First-principles data

HfLaF7 (P2_1/m)
functional: DFT (r2SCAN)
unit cell volume (Z = 2): 234.0 Å³
volume per atom: 13.00 Å³

NiFeP2Br2 (Pm)
functional: DFT (r2SCAN)
remark: doubtful: it relaxed to a cell whose proportions differ from the given one's by over 8%
unit cell volume: 109.4 Å³
number of formula units Z: 1
volume per atom: 18.23 Å³

C40 VSi2 (P6222)
functional: PET-OMat-S (machine-learned potential)
unit cell volume: 115.3 Å³
number of formula units Z: 3

ordered CuGaTe1.5Se0.5 (C2)
functional: r2SCAN+rVV10
unit cell volume (16 atoms): 408.6 Å³

UGa2 (P6/mmm)
functional: DFT (r2SCAN)
unit cell volume (Z = 1): 63.87 Å³
volume per atom: 21.29 Å³

Bi4OI (P-3m1)
functional: r2SCAN+rVV10
unit cell volume: 376.2 Å³
number of atoms in the cell: 12

Mg2PI (R-3m)
functional: r2SCAN+rVV10
unit cell volume (hexagonal axes): 597.1 Å³
number of formula units Z: 6
volume per atom: 24.88 Å³

Ag2KSbCl6 (R-3)
functional: DFT (PBEsol)
unit cell volume (hexagonal axes): 887.1 Å³
number of atoms in the cell: 30
volume per atom: 29.57 Å³

SnSi5 (P3m1)
functional: GFN1-xTB (tight binding)
unit cell volume (Z = 1): 140.4 Å³
volume per atom: 23.40 Å³

PdPtNi2GeTi (P4mm)
functional: DFT (PBEsol)
unit cell volume: 82.31 Å³
number of formula units Z: 1
volume per atom: 13.72 Å³

In2Nb5Ti (I4/mmm)
functional: DFT (PBEsol)
unit cell volume (16 atoms): 290.1 Å³

Ca2OS (R-3m)
functional: DFT (PBEsol)
unit cell volume (hexagonal axes, 12 atoms): 212.1 Å³

YScAl2N4 (C2)
functional: PW91
unit cell volume: 354.2 Å³
number of atoms in the cell: 32

Ge3As4 (P31c)
functional: DFT (r2SCAN)
unit cell volume: 702.0 Å³
number of formula units Z: 4

MgCa (Pm-3m)
functional: DFT (r2SCAN)
unit cell volume (Z = 1): 62.67 Å³

Al7Co (Fm-3m)
functional: DFT (PBEsol)
unit cell volume: 471.3 Å³
number of atoms in the cell: 32

PdCeSb (P6_3/mmc)
functional: DFT (PBEsol)
unit cell volume (6 atoms): 139.8 Å³
volume per atom: 23.29 Å³

ordered Cd0.8Zn0.2Se0.2Te0.8 (Cm)
functional: hybrid DFT (HSE06)
unit cell volume: 652.4 Å³
number of atoms in the cell: 20

STe2 (Fmmm)
functional: r2SCAN+D3(BJ)
unit cell volume (Z = 4): 351.0 Å³

IrCo3Ni2 (P-3m1)
functional: PET-OMat-S (machine-learned potential)
unit cell volume: 70.48 Å³
number of atoms in the cell: 6

AlCsS2 (P-43m)
functional: DFT (r2SCAN)
unit cell volume: 598.7 Å³
number of formula units Z: 4

RePb2NaO6 (Fm-3m)
functional: DFT (PBEsol)
unit cell volume: 535.4 Å³
number of atoms in the cell: 40

Zn3Bi2B7N7 (P3)
functional: DFT (r2SCAN)
unit cell volume: 418.6 Å³
number of atoms in the cell: 19

ordered Rb0.5K0.5AuSe (P-3m1)
functional: DFT (PBEsol)
unit cell volume (6 atoms): 166.4 Å³

Ta3Si2Ge4 (C2)
functional: MACE-MPA-0 (machine-learned potential)
unit cell volume (18 atoms): 279.7 Å³
volume per atom: 15.54 Å³

Lu4CO3 (Cmmm)
functional: DFT (r2SCAN)
unit cell volume (Z = 2): 213.6 Å³

Ga6La (P4/nbm)
functional: DFT (r2SCAN)
unit cell volume: 284.5 Å³
number of formula units Z: 2
volume per atom: 20.32 Å³

CsHS (P2_1/m)
functional: DFT (PBEsol)
unit cell volume (Z = 2): 176.8 Å³

ordered Cd2Sn0.5Si0.5O4 (I-4)
functional: PET-MAD-S 1.6 (machine-learned potential)
unit cell volume (28 atoms): 411.7 Å³

Si5C7 (Amm2)
functional: DFT (LDA)
unit cell volume: 305.4 Å³
number of formula units Z: 2

Tl4O5Te (I4/m)
functional: DFT (PBEsol)
unit cell volume: 357.7 Å³
number of formula units Z: 2

RhY2Mg (P4/mmm)
functional: MACE-MPA-0 (machine-learned potential)
unit cell volume: 96.08 Å³
number of formula units Z: 1